Calculated properties

Compound	Space group	Case	Theory	Remark	Result
C₁₃H₈BrNOS	P2₁, No. 4	-	r2SCAN+rVV10	-	effective hole mass parallel to b 3.4 m_0; a-axis hole mass mh,a 43 m_0
lanthanum fluoride selenide	P6̄m2, No. 187	-	r2SCAN	-	largest phonon frequency in the Brillouin zone 373 cm⁻¹; maximum ωLO(Γ) 373 cm⁻¹; ⟨ωph⟩ 172 cm⁻¹; Debye temperature ΘD based on the mean phonon frequency ⟨ω⟩ 331 K; largest gap in the vibrational density of states (VDOS) 57 cm⁻¹; ZPVE 32.1 meV/atom
La₂Pt₂O₅	P4₂/m, No. 84	-	r2SCAN	-	La c-axis RMS displacement at 298 K 0.070 Å; La RMS displacement ⊥ c at 298 K 0.070 Å; Pt c-axis RMS displacement at 298 K 0.057 Å; Pt RMS displacement ⊥ c at 298 K 0.062 Å; O c-axis RMS displacement at 298 K 0.073 Å; O RMS displacement ⊥ c at 298 K 0.078 Å
Li₂Mg₃H₈	Cmce, No. 64	-	r2SCAN	-	energy above hull (E_hull) 36 meV/atom; crystal binding energy relative to isolated atoms 2.37 eV atom⁻¹; crystal density 1.15 g/cc
Sc₄PdAg₂Ga	R3̄m, No. 166	-	HSE06	-	E_f -0.59 eV atom⁻¹
Sr₂CoTaO₆	Fm3̄m, No. 225	Sr vacancy	HSE06	further charges may be stable	double acceptor level (-1/-2) above Ev 0.92 eV; double acceptor level (-1/-2) below Ec 3.06 eV
C₁₂H₁₁IN₂O	P1̄, No. 2	-	r2SCAN+rVV10	-	hole effective mass at 15° from the a axis 3.6 m_0; hole effective mass along a direction 26° from [111̄] 7.4 m_0; hole effective mass along a direction 8° from [11̄1̄] 13 m_0
NbMn₂Pd₈	C2/m, No. 12	-	r2SCAN	-	resistivity × MFP, worst axis 33.8 ×10⁻¹⁶ Ω m²
SrPd₂Au₃	P6/mmm, No. 191	-	r2SCAN	-	bulk modulus 114 GPa
InGaBi₂	C2/m, No. 12	+2.4% biaxial strain in the (001) plane	HSE06	-	computed electronic band gap 0.00 eV
Co₂Pt	Pnma, No. 62	-	r2SCAN	-	magnitude of the Co spin magnetic moment with spin-orbit coupling 2.09 μB; magnitude of the Pt spin magnetic moment with spin-orbit coupling 0.35 μB; total spin moment (SOC included) 4.26 μB per formula unit
Ta₂CrAl₃	R3̄m, No. 166	-	r2SCAN	-	unscreened Drude plasma frequency ħω_p 2.56 eV; lowest volume plasmon energy Ep 19.04 eV; opaque-surface solar absorptance α_sol 45 %; visible transmittance T_vis at a film thickness of 10 nm 19 %; avg. Im ε_inter for λ from 800 to 2500 nm 35
Ti₃Sn	Pm3̄n, No. 223	-	MACE-MPA-0 (machine-learned potential)	-	mean atomic volume 17.9 Å3/atom
Pb₂CdSnCl₈	P2/m, No. 10	-	HSE06	-	computed smallest direct gap 3.75 eV; computed SOC-corrected band gap 3.15 eV; computed minimum direct band gap with spin-orbit coupling 3.42 eV
ZrPtGa	P6̄2c, No. 190	-	PBEsol + SOC	-	plasma energy ħω_p along a 0.93 eV; c-axis plasma frequency 2.4 eV
SrLa₃Y₃HfO₁₂	P1, No. 1	(010)-oriented surface	r2SCAN	-	surface energy σ 1.26 J/m^2
Cs₁₂Ba₆MnMo₁₁O₄₈	P1, No. 1	-	r2SCAN+U	-	crystal density 4.64 g/cc; signed distance to the hull of all other phases (positive above) 5 meV/atom
BaCu₂Al	P6₃/mmc, No. 194	-	r2SCAN	-	barium electric field gradient (Vzz) -18.6 ×10²¹ V/m²; quadrupole asymmetry parameter for barium 0.00; magnitude of CQ(Ba) 106 MHz; position of the highest-frequency peak in the barium NQR spectrum 53.0 MHz; copper electric field gradient (Vzz) 6.06 ×10²¹ V/m²; quadrupole asymmetry parameter for copper 0.00
Sb (0001)/Pd₂Si (0001) (Fe2P type) interface	-	-	r2SCAN+rVV10	-	work of separation W_sep 1.21 J/m^2; min(W_sep, 2γ_metal) 0.60 J/m^2; contact angle θ 0 degrees; interlayer distance at the interface 2.21 Å
EuNi₅As₃	Cmcm, No. 63	-	r2SCAN	-	bulk modulus 138 GPa
LiBaErS₃	Cmcm, No. 63	-	r2SCAN	-	density-of-states mass of conduction electrons 0.52 m_0; effective density of states in the conduction band at 300 K 9.4e+18 cm⁻³; E_CB2 − E_CB1 0.69 eV; effective mass of holes 0.96 m_0; hole density-of-states effective mass 1.3 m_0; valence band effective density of states Nv at 300 K 3.8e+19 cm⁻³
Z-phase TaCrN	P4/nmm	-	PBEsol	-	D(E) averaged from about 0.2 eV below to about 0.2 eV above EF 0.360 states/eV per atom; G_VRH 187.6 GPa; Young's modulus (Voigt–Reuss–Hill average) 471.8 GPa; C11 615.3 GPa; C12 269.6 GPa; C13 153.2 GPa
Cs₂Ag₃CeF₁₂	C2, No. 5	-	r2SCAN	-	energy above hull (E_hull) 62 meV/atom; crystal binding energy relative to isolated atoms 3.80 eV atom⁻¹; crystal density 4.31 g/cc
amorphous Al80Si12B8 oxynitride with 27% N	-	-	r2SCAN+rVV10	a learned potential made the glass	high-frequency relative permittivity (ε∞) 3.13; zero-frequency dielectric constant 8.74
O₀.₆₂₅Al₀.₂₅Si₀.₁₂₅ glass	-	H in an interstitial position, mean over sites	HSE06	this method missed its lab check; a learned potential made the glass; HSE06 spreads holes too much in silica; only 1 of 6 sites gave a value	vertical transition level (-1 → 0) relative to the valence band maximum 0.35 eV; -1 → 0 charge transition level below the conduction band bottom, atoms fixed in the relaxed structure of charge state -1 5.33 eV
InSn₂Sb₃	I4/mmm, No. 139	-	r2SCAN+rVV10	-	absorption cross section per unit volume of a small sphere in water from 400 to 700 nm 6.9 μm²/μm³; absorption cross section per unit volume of a small sphere in water from 700 to 1350 nm 2.0 μm²/μm³
InGa₄As₅	P2₁, No. 4	-	r2SCAN+rVV10	-	E_f -0.41 eV atom⁻¹
Co₂NbTe₆	P6₃/mmc, No. 194	-	r2SCAN	-	mean atomic volume 24.9 Å3/atom
non-crystalline (ZnO)0.687(In2O3)0.175(SnO2)0.108(Ga2O3)0.03	-	-	r2SCAN+rVV10	a learned potential made the glass	mass per unit volume 6.172 g/cc; modulus of elasticity 104.797 GPa; mean cation coordination number 4.751; avg. bond length 2.053 Å; formation energy E_f -1.665 eV atom⁻¹
Y₂PdGe	P2₁/m, No. 11	(001)-oriented surface, 14.5 Å film	r2SCAN	-	surface energy σ 1.31 J/m^2
DyMgAl	P6̄2m, No. 189	-	LDA	-	reflectance at a wavelength of 58.4 nm from time-dependent density functional theory 0.20 %; reflectance at a wavelength of 30.4 nm from time-dependent density functional theory 0.58 %; TD-DFT optical penetration depth δp at λ = 58.4 nm 410.0 nm; TD-DFT optical penetration depth δp at λ = 30.4 nm 28.4 nm
orthorhombic Si₂CN₄ (100) with a tetragonal CuGaTe₂ (110) overlayer	-	-	r2SCAN+rVV10	-	work of separation W_sep 0.81 J/m^2; d_min (film–substrate) 1.91 Å; interface dipole potential step ΔV -0.71 eV